Calculated properties

Sr3Rh4Sb4 (Immm) | DFT (r2SCAN) | optical dielectric constant (real part, 633 nm) -2.3 | imaginary part of the relative permittivity at 633 nm 12
HfZr2NbN4 (P2/m) | DFT (r2SCAN) | optical dielectric constant (real part, 633 nm) -18 | imaginary part of the relative permittivity at 633 nm 5.8
tantalum diarsenide (C2/m) | DFT (r2SCAN) | optical dielectric constant (real part, 633 nm) 19 | imaginary part of the relative permittivity at 633 nm 15
ScNi2Pd (P4/mmm) | DFT (r2SCAN) | optical dielectric constant (real part, 633 nm) 5.7 | imaginary part of the relative permittivity at 633 nm 36
La2AgBi (P4/mmm) | r2SCAN+rVV10 | optical dielectric constant (real part, 633 nm) 2.1 | imaginary part of the relative permittivity at 633 nm 13
Ir3Zn2Ga2 (R-3m) | DFT (r2SCAN) | optical dielectric constant (real part, 633 nm) -8.7 | imaginary part of the relative permittivity at 633 nm 19
Sr2MgIr3Ga4 (P-4m2) | DFT (r2SCAN) | optical dielectric constant (real part, 633 nm) -5.9 | imaginary part of the relative permittivity at 633 nm 17
Fe6RhPd (Cmmm) | DFT (r2SCAN) | optical dielectric constant (real part, 633 nm) -6.4 | imaginary part of the relative permittivity at 633 nm 20